r2SCAN+rVV10 run on KAg3VSe4 [No. 215] finished: energy above the convex hull = 90 meV/atom, atomization energy per atom = 3.45 eV atom⁻¹, N(E_F) = 0.19 per eV per atom, unrenormalized Sommerfeld coefficient γ_0 = 3.96 mJ/(mol K²), density = 4.77 g/cm³
r2SCAN meta-GGA run on Y2PO [Pmmn] finished: energy above the convex hull = 55 meV/atom, atomization energy per atom = 6.11 eV atom⁻¹, N(E_F) = 0.30 per eV per atom, unrenormalized Sommerfeld coefficient γ_0 = 2.80 mJ/(mol K²), density = 4.67 g/cm³